Computed values

## LiCuSe [F-43m]
a learned potential, quasi-harmonic to first order, at constant pressure, on a structure that the potential relaxed and DFT didn't results
heat capacity at constant pressure at 300 K by a learned potential: 70.8 J/(mol K)

## SrB2C6 [P6/mmm]
PBEsol, quasi-harmonic to first order, at constant pressure, with the electrons' part, if any results
constant-pressure heat capacity at room temperature calculated with PBEsol: 102.6 J/(mol K)